formula, space group, functional, cell volume (Z = 8) [Å³], volume per atom [Å³]
MgAl2S4, Fd-3m, MACE-MPA-0 (machine-learned potential), 1071, 19.13